Simulation summary

crystal	symmetry	system	method	remark	result	lab value
Sr₂RhPd₃As₄	P-4m2, No. 115	-	DFT (r2SCAN)	-	reflectivity (450 nm) 33 %; reflectivity (550 nm) 49 %; reflectivity (633 nm) 57 %; reflectivity (650 nm) 58 %	-
LiNiPaS3	P21/m	-	DFT (r2SCAN)	-	mean atoms-in-molecules (AIM) basin volume for Li 3.6 Å³; mean atoms-in-molecules (AIM) basin volume for Ni 11.4 Å³; mean atoms-in-molecules (AIM) basin volume for Pa 18.9 Å³; mean atoms-in-molecules (AIM) basin volume for S 25.0 Å³	-
GaSbSe	Pbam, No. 55	-	r2SCAN+D4	-	G-modulus 14 GPa; modulus of elasticity 35 GPa	-
GdB₆O₉(OH)₃	R3c, No. 161	-	DFT (r2SCAN)	-	net spin moment 0.32 Bohr magnetons per atom	-
Ti₂Fe₃Pt₃	Pmmm, No. 47	-	v2-sregTM	doubtful	net spin moment 0.70 Bohr magnetons per atom	-
CrAl3	C2/m	-	DFT (r2SCAN)	-	ρλ along the worst axis 50.2 ×10⁻¹⁶ Ω m²	-
ReS2O9Cl	P-1	-	r2SCAN with spin–orbit coupling	-	valence-band spin-splitting energy 0.00 meV; spin-splitting parameter α of the valence band 0.00 eV Å; conduction-band spin splitting 0.00 meV; spin-splitting coefficient αCB 0.00 eV Å	-
Hg₂As₃Br	C2/c, No. 15	S on the Br site (S_Br), growth conditions giving the lowest defect formation energy	r2SCAN+rVV10 with HSE06 band edges	-	defect formation energy E^f for a mid-gap Fermi level 0.88 eV	-
Er₈WMo₇O₂₄	P-1, No. 2	-	r2SCAN+U	-	formation enthalpy -2.98 eV/atom	-
MnNi2	Immm	-	DFT (r2SCAN)	-	D_calc 8.38 g/cc; formation energy with respect to competing phases 105 meV atom⁻¹; energy of cohesion 4.31 eV/atom; N(EF) 0.90 per eV per atom	-
Tl₄As₂S₅	Cm, No. 8	-	r2SCAN+rVV10	-	G-modulus 7 GPa; modulus of elasticity 19 GPa	-
Cr2Pd2AgAu3	Fmmm	-	MACE-MPA-0 (machine-learned potential)	-	isotropic shear modulus μ (Hill approximation) 48.34 GPa; aggregate Young's modulus Y (VRH) 129.3 GPa; isotropic Poisson ratio (VRH) 0.338; vL (polycrystal) 3.950 km s⁻¹; polycrystalline shear wave velocity 1.956 km s⁻¹; Debye temperature from elastic constants 255.8 K	-
W₂TiSiC₄	P3m1, No. 156	biaxially strained by +2% in the (0001) plane	DFT (r2SCAN)	-	lowest zone-center optical phonon frequency (negative if imaginary) 68.04 cm^-1	-
12R-Ba₄CeMn₃O₁₂	-	-	r2SCAN+U	-	one-dimensional rms displacement of Ba atoms at 298 K 0.090 angstrom; one-dimensional rms displacement of Ce atoms at 298 K 0.060 angstrom; one-dimensional rms displacement of Mn atoms at 298 K 0.062 angstrom; one-dimensional rms displacement of O atoms at 298 K 0.093 angstrom	-
Al4PAsSb2	P-4m2	-	DFT (r2SCAN)	-	formation enthalpy -0.42 eV/atom	-
keatite (SiO₂)	-	-	DFT (r2SCAN)	-	E above hull 11 meV atom⁻¹; energy of cohesion 6.46 eV/atom; D_calc 2.44 g/cc	SiO2 (phase not stated): cohesive energy = 6.43 eV per atom (heats of formation), density = 2.65 g/cm³ (crystalline)